{"compound": "LaHfBiO6", "space_group": "P312", "method": "SevenNet-l3i5 (machine-learned potential)", "remark": "without LO-TO splitting", "top optical phonon [cm⁻¹]": 616}
{"compound": "C16H13BrN2O5Pd", "space_group": "P-1", "method": "r²SCAN+rVV10", "energy above hull [meV/atom]": 300, "cohesive energy [eV/atom]": 5.05, "density [g/cm³]": 2.11}
{"compound": "orthorhombic Nd2TiO5", "space_group": "Pnma", "method": "HSE06", "remark": "4f levels left out", "calculated band gap [eV]": 5.18}
{"compound": "SrBi", "space_group": "P63/mmc", "method": "r²SCAN+rVV10", "shear modulus [GPa]": 18.0, "Young's modulus [GPa]": 45.9, "Poisson ratio": 0.27, "density [g/cm³]": 6.30, "hydrostatic bulk modulus [GPa]": 33.6, "universal anisotropy index": 0.52}
{"compound": "cubic sodium oxide (110) on cubic silicon(110), fit 3", "method": "r²SCAN+rVV10", "work of separation [J/m²]": 2.09, "shortest distance across [Å]": 1.73, "interface dipole [eV]": -3.93}
{"compound": "tetragonal MgNi4As2", "space_group": "P4_2/mnm", "method": "r2SCAN", "density [g/cm³]": 7.30, "energy above competing phases [meV/atom]": 11, "cohesive energy [eV/atom]": 4.05, "states at Fermi level [per eV per atom]": 0.50}
{"compound": "HfZrO4", "space_group": "Cmmm", "system": "(110) surface, ending in O over Zr, from the bulk band edges", "method": "r2SCAN", "surface electron affinity [eV]": 3.60}
{"compound": "niobium disilicide/aluminum phosphide (110) interface", "method": "r²SCAN with HSE06 band edges", "remark": "this method failed a lab check: a barrier's change between two contacts on one III–V crystal; this method failed a lab check: a barrier's change between two nitrides or other such compounds on Si or Ge", "electron barrier [eV]": 0.551, "hole barrier [eV]": 1.71}